DFT results

* SnTaZrS6 in No. 156, at a pressure of 2 GPa: TM density of states within about 0.2 eV of the Fermi level 0.283 states/eV per atom